Calculated properties

- ZnMgBa [P-62m, no. 189]: r2SCAN meta-GGA formation energy per atom -0.12 eV/atom
- SnPbSSe [R-3m, no. 166]: HSE06 hybrid DFT formation energy per atom -0.47 eV/atom